Computed values

PET-OMat-S (machine-learned potential) predicts that CoAg2Al [R-3m] has a volume of the unit cell (hexagonal axes) of 187.4 Å³ and a number of atoms in the cell of 12.
r2SCAN predicts that InN has a volume of the unit cell of 62.36 Å³ and a number of atoms in the cell of 4.